Simulation summary

| compound | space group | theory | result |
|---|---|---|---|
| rhombohedral Bi₂Hf₃ | R3̄m | r²SCAN+rVV10 | unit cell volume (hexagonal axes, 30 atoms) 739.9 Å³ |
| triclinic GaPSeTe₃ | P1 | r2SCAN | unit cell volume (Z = 1) 193.3 Å³ |
| Heusler Co₂MnTi | Fm3̄m | r2SCAN | volume of the conventional unit cell 200.0 Å³; number of formula units Z 4 |
| YInPb2O7 | Imma | PBEsol | unit-cell volume (Z = 4) 592.2 Å³; volume per atom 13.46 Å³ |